DFT results

* Pd2PtAu3 (space group P-1): r2SCAN plasma frequency 4.43 eV, rms Fermi velocity 4.69 ×10⁵ m/s, resistivity times mean free path 13.9 ×10⁻¹⁶ Ω m², lowest plasma frequency 3.73 eV, highest plasma frequency 5.05 eV, resistivity times mean free path along best axis 11.6 ×10⁻¹⁶ Ω m²
* Ta-Nb-Mn compound Ta2NbMn9 (space group P1, #1): r2SCAN plasma frequency 1.60 eV, rms Fermi velocity 1.34 ×10⁵ m/s, resistivity times mean free path 28.1 ×10⁻¹⁶ Ω m², lowest plasma frequency 1.55 eV, highest plasma frequency 1.67 eV, resistivity times mean free path along best axis 26.4 ×10⁻¹⁶ Ω m²
* CuS2 (space group R-3m): r2SCAN plasma frequency 5.20 eV, rms Fermi velocity 6.40 ×10⁵ m/s, resistivity times mean free path 12.1 ×10⁻¹⁶ Ω m², lowest plasma frequency 4.84 eV, highest plasma frequency 5.85 eV, resistivity times mean free path along best axis 9.44 ×10⁻¹⁶ Ω m²
* hafnium iron cobalt boride HfFeCo2B (space group P4/mmm, #123): r2SCAN plasma frequency 2.43 eV, rms Fermi velocity 2.26 ×10⁵ m/s, resistivity times mean free path 22.6 ×10⁻¹⁶ Ω m², lowest plasma frequency 2.15 eV, highest plasma frequency 2.91 eV, resistivity times mean free path along best axis 17.2 ×10⁻¹⁶ Ω m²
* Ti-Nb-Ru compound TiNbRu2 (space group P4/mmm, #123): r2SCAN plasma frequency 4.58 eV, rms Fermi velocity 4.09 ×10⁵ m/s, resistivity times mean free path 11.0 ×10⁻¹⁶ Ω m², lowest plasma frequency 3.81 eV, highest plasma frequency 4.91 eV, resistivity times mean free path along best axis 9.92 ×10⁻¹⁶ Ω m²
* Ca3LuTi4O12 (space group Pm): r2SCAN+U plasma frequency 1.78 eV, rms Fermi velocity 2.90 ×10⁵ m/s, resistivity times mean free path 45.2 ×10⁻¹⁶ Ω m², lowest plasma frequency 1.64 eV, highest plasma frequency 1.86 eV, resistivity times mean free path along best axis 42.3 ×10⁻¹⁶ Ω m²
* Mg-Rh-Sn compound MgRh2Sn (space group Fm-3m, #225): r2SCAN plasma frequency 4.71 eV, rms Fermi velocity 5.96 ×10⁵ m/s, resistivity times mean free path 16.5 ×10⁻¹⁶ Ω m²
* strontium palladium germanide Sr3Pd2Ge3 (space group Cmcm, #63): r2SCAN plasma frequency 3.31 eV, rms Fermi velocity 3.82 ×10⁵ m/s, resistivity times mean free path 19.0 ×10⁻¹⁶ Ω m², lowest plasma frequency 2.33 eV, highest plasma frequency 4.32 eV, resistivity times mean free path along best axis 11.7 ×10⁻¹⁶ Ω m²